## Hf2Rh3Al9 (space group C2/c, #15)
r²SCAN results
E_hull: 0.0 meV atom⁻¹
cohesive energy per atom: 5.19 eV atom⁻¹
DOS at the Fermi level: 0.11 per eV per atom
band-structure Sommerfeld coefficient γ_band: 3.6 mJ/(mol K²)
mass per unit volume: 6.94 g cm⁻³
E_form (SOC): -0.799 eV atom⁻¹

## Ru2HfAl (space group P4/mmm)
r²SCAN results
E_hull: 13 meV atom⁻¹
cohesive energy per atom: 6.43 eV atom⁻¹
DOS at the Fermi level: 0.47 per eV per atom
band-structure Sommerfeld coefficient γ_band: 4.44 mJ/(mol K²)
mass per unit volume: 11.19 g cm⁻³
E_form (SOC): -0.796 eV atom⁻¹

## La2Rh3IrSi4 (space group P-4m2)
r²SCAN results
E_hull: 0.0 meV atom⁻¹
cohesive energy per atom: 6.13 eV atom⁻¹
DOS at the Fermi level: 0.47 per eV per atom
band-structure Sommerfeld coefficient γ_band: 11.2 mJ/(mol K²)
mass per unit volume: 8.39 g cm⁻³
E_form (SOC): -1.129 eV atom⁻¹

## ordered Ti3Ga1.5Al0.5 (space group P21/m, #11)
r²SCAN results
E_hull: 85 meV atom⁻¹
cohesive energy per atom: 4.43 eV atom⁻¹
DOS at the Fermi level: 0.49 per eV per atom
band-structure Sommerfeld coefficient γ_band: 5.75 mJ/(mol K²)
mass per unit volume: 5.41 g cm⁻³

## MgZrIrIn (space group F-43m, #216)
r²SCAN results
entropy of lattice vibrations at 50 K: 14.4 J/(mol K)
entropy of lattice vibrations at 100 K: 46.8 J/(mol K)
entropy of lattice vibrations at 200 K: 99.6 J/(mol K)
entropy of lattice vibrations at 298 K: 135.6 J/(mol K)
entropy of lattice vibrations at 600 K: 202.8 J/(mol K)
entropy of lattice vibrations at 1000 K: 253.2 J/(mol K)

## Tl3Y2PaS6 (space group C2/m, #12)
r2SCAN+rVV10 results
E_hull: 77 meV atom⁻¹
cohesive energy per atom: 4.99 eV atom⁻¹
DOS at the Fermi level: 0.45 per eV per atom
band-structure Sommerfeld coefficient γ_band: 12.8 mJ/(mol K²)
mass per unit volume: 6.27 g cm⁻³
E_form (SOC): -1.535 eV atom⁻¹

## Ti2W4MnCo (space group P21/m, #11), superlattice with a 2 + 2 repeat
PBEsol+DMFT results
Sommerfeld coefficient γ: 29.568 mJ/(mol K²)

## La2LuSi2 (space group P4/mbm)
r²SCAN results
E_hull: 0.0 meV atom⁻¹
cohesive energy per atom: 5.06 eV atom⁻¹
DOS at the Fermi level: 0.72 per eV per atom
band-structure Sommerfeld coefficient γ_band: 8.50 mJ/(mol K²)
mass per unit volume: 6.42 g cm⁻³

## FrCaH3 (space group Pm-3m, #221)
r²SCAN results
heat capacity at constant volume (50 K): 28.0 J/(mol K)
heat capacity at constant volume (100 K): 42.0 J/(mol K)
heat capacity at constant volume (200 K): 63.0 J/(mol K)
heat capacity at constant volume (298 K): 80.5 J/(mol K)
heat capacity at constant volume (600 K): 107.5 J/(mol K)
heat capacity at constant volume (1000 K): 117.5 J/(mol K)

## LaAuIn (space group Pnma, #62)
r²SCAN results
E_hull: 33 meV atom⁻¹
cohesive energy per atom: 4.08 eV atom⁻¹
DOS at the Fermi level: 0.77 per eV per atom
band-structure Sommerfeld coefficient γ_band: 5.46 mJ/(mol K²)
mass per unit volume: 9.73 g cm⁻³
E_form (SOC): -0.857 eV atom⁻¹

## Ga6Sn (space group P4/nbm, #125)
r²SCAN results
E_hull: 115 meV atom⁻¹
cohesive energy per atom: 2.78 eV atom⁻¹
DOS at the Fermi level: 0.34 per eV per atom
band-structure Sommerfeld coefficient γ_band: 5.53 mJ/(mol K²)
mass per unit volume: 6.48 g cm⁻³
E_form (SOC): 0.117 eV atom⁻¹

## Sr2Cu2ZnO2Se2 (space group I4/mmm)
r²SCAN results
heat capacity at constant volume (50 K): 76.5 J/(mol K)
heat capacity at constant volume (100 K): 144.0 J/(mol K)
heat capacity at constant volume (200 K): 191.7 J/(mol K)
heat capacity at constant volume (298 K): 207.9 J/(mol K)
heat capacity at constant volume (600 K): 219.6 J/(mol K)
heat capacity at constant volume (1000 K): 223.2 J/(mol K)

## TaW4Ir5 (space group P4/mmm)
r²SCAN results
E_hull: 60 meV atom⁻¹
cohesive energy per atom: 7.91 eV atom⁻¹
DOS at the Fermi level: 0.46 per eV per atom
band-structure Sommerfeld coefficient γ_band: 11.0 mJ/(mol K²)
mass per unit volume: 20.69 g cm⁻³
E_form (SOC): -0.355 eV atom⁻¹

## RbNdO2 (space group R-3m, #166)
r²SCAN results
heat capacity at constant volume (50 K): 26.0 J/(mol K)
heat capacity at constant volume (100 K): 51.6 J/(mol K)
heat capacity at constant volume (200 K): 78.8 J/(mol K)
heat capacity at constant volume (298 K): 88.8 J/(mol K)
heat capacity at constant volume (600 K): 96.8 J/(mol K)
heat capacity at constant volume (1000 K): 98.8 J/(mol K)

## Zr5Pd4Zn (space group P4/mmm, #123)
r²SCAN results
E_hull: 82 meV atom⁻¹
cohesive energy per atom: 5.16 eV atom⁻¹
DOS at the Fermi level: 0.84 per eV per atom
band-structure Sommerfeld coefficient γ_band: 19.9 mJ/(mol K²)
mass per unit volume: 8.50 g cm⁻³

## MgGa2Al (space group Pnma, #62)
r²SCAN results
E_hull: 52 meV atom⁻¹
cohesive energy per atom: 2.80 eV atom⁻¹
DOS at the Fermi level: 0.30 per eV per atom
band-structure Sommerfeld coefficient γ_band: 2.84 mJ/(mol K²)
mass per unit volume: 4.39 g cm⁻³

## V3AlN (space group Cmcm)
PBEsol+DMFT results
Sommerfeld coefficient γ: 13.600 mJ/(mol K²)

## CrTiSbO6 (space group P2/c, #13)
a learned potential, harmonic, on a structure that the potential relaxed and DFT didn't results
MLIP ratio of the top to the bottom of the first phonon gap (1 if gapless): 1
EZP (ML potential): 79.3 meV atom⁻¹
vibrational entropy at 298 K from a machine-learning potential: 128.7 J/(mol K)

## CoSnTa2O8 (space group Cmmm)
a learned potential, harmonic, on a structure that the potential relaxed and DFT didn't results
MLIP ratio of the top to the bottom of the first phonon gap (1 if gapless): 1
EZP (ML potential): 70.0 meV atom⁻¹
vibrational entropy at 298 K from a machine-learning potential: 226 J/(mol K)

## Ba6Ni25S27 (space group Pm-3m)
r²SCAN results
E_hull: 41 meV atom⁻¹
cohesive energy per atom: 4.42 eV atom⁻¹
DOS at the Fermi level: 0.72 per eV per atom
band-structure Sommerfeld coefficient γ_band: 99.2 mJ/(mol K²)
mass per unit volume: 5.21 g cm⁻³

## PaSc2Co2 (space group Immm, #71)
r²SCAN results
E_hull: 0.0 meV atom⁻¹
cohesive energy per atom: 5.05 eV atom⁻¹
DOS at the Fermi level: 0.89 per eV per atom
band-structure Sommerfeld coefficient γ_band: 10.55 mJ/(mol K²)
mass per unit volume: 8.03 g cm⁻³
E_form (SOC): -0.270 eV atom⁻¹

## Lu3TlC (space group Pm-3m, #221)
PET-OMAD-S (machine-learned potential) results
lowest zone-center optical phonon frequency (negative if imaginary): 79.24 cm⁻¹
average linear thermal expansion coefficient at 300 K: 9.969 ppm/°C
thermodynamic Grüneisen parameter γth at 300 K: 1.437
isobaric heat capacity at 300 K: 116.45 J/(mol K)
S_298.15: 199.10 J/(mol K)

## Ni2C (space group I4/mcm)
PBEsol+DMFT results
Sommerfeld coefficient γ: 2.055 mJ/(mol K²)

## La3BiN (space group Pm-3m, #221)
r2SCAN+rVV10 results
E_hull: 36 meV atom⁻¹
cohesive energy per atom: 5.19 eV atom⁻¹
DOS at the Fermi level: 0.79 per eV per atom
band-structure Sommerfeld coefficient γ_band: 9.30 mJ/(mol K²)
mass per unit volume: 8.04 g cm⁻³
E_form (SOC): -1.164 eV atom⁻¹